Computed values

crystal	symmetry	case	method	result
Na2Si2O5	P21/c	electrons	HSE06 + spin-orbit coupling	S at carrier concentration 1e+18 cm⁻³ and T = 900 K -547 μV/K; S at carrier concentration 1e+19 cm⁻³ and T = 900 K -350 μV/K; S at carrier concentration 1e+20 cm⁻³ and T = 900 K -165 μV/K
Rh5Ge	C2/m	-1.5% biaxial strain in the (001) plane	MACE-MPA-0 (machine-learned potential)	V/N 14 Å^3/atom
Rb2SnBr2Cl4	I4/mmm	-	r2SCAN+rVV10 shifted to the HSE06 gap	ordinary refractive index at 589 nm 1.81; index of refraction along c at a wavelength of 589 nm 1.86
boron nitride	P63/mmc	-	HSE06+D3	Tr(κL)/3 of the isotope-pure crystal at 300 K from the phonon Boltzmann equation with HSE06 256.81 W m⁻¹ K⁻¹; relative increase in HSE06 κph at T = 300 K with all elements monoisotopic 26.9 %
Mg4Rh2PtAu	R-3m	-	PBEsol+DMFT	maximum long-time d-shell magnetic moment in the paramagnetic phase 0.017 μ_B; max. instantaneous d moment 0.958 μ_B; ratio of the quasiparticle effective mass to the band mass 1.040
Zn2SiSe4	I-4	-	r2SCAN+rVV10	V/N 23 Å^3/atom
SbSe6IF6	P2/c	-	r2SCAN+rVV10	magnitude of the I quadrupole coupling constant 2351 MHz; frequency of the uppermost I NQR line 705 MHz
Ta8MoGa2Ge	Cccm	(331) face	r²SCAN	work function Φ 4.0 eV
Ca2PbF8	C2/m	-	r²SCAN	principal EFG component Vzz at the Ca site -1.95 ×10²¹ V/m²; EFG asymmetry parameter η at the Ca site 0.61; magnitude of the Ca quadrupole coupling constant 1.92 MHz; frequency of the uppermost Ca NQR line 0.396 MHz; principal EFG component Vzz at the Pb site -16.5 ×10²¹ V/m²; EFG asymmetry parameter η at the Pb site 0.12
Sr2InAlS5	Cmc21	(010) face, top layer InS, then S, from the bulk band edges	HSE	surface EA 3.6 eV
CsCdScSe3	P21/m	-	r2SCAN+rVV10	average electron effective mass 1.00 m_0
Fe2NiPt	I4/mmm	-	r²SCAN	abs(m_spin) on Fe (SOC) 3.11 μ_B; abs(m_spin) on Ni (SOC) 0.76 μ_B; abs(m_spin) on Pt (SOC) 0.39 μ_B; net spin moment with SOC 7.04 μB per formula unit
In3GaO6	Ia-3	-	DD-r2SCANH with spin-orbit coupling	difference between the lowest direct and fundamental band gaps (E_dir − Eg) in DD-r2SCANH 0.07 eV
Ca2Fe2O5	Pnma	-	optB88-vdW	calculated electronic band gap 0.2 eV
fcc Ni(100) grown on orthorhombic SrRuO3(010)	-	-	r2SCAN+rVV10	work of interfacial separation 3.42 J/m^2; shortest interfacial contact distance 1.88 Å; contact potential 0.26 eV
CaPdSi	P21/c	(010) face, top layer CaPdSi, then CaPdSi	r²SCAN	work function Φ 3.5 eV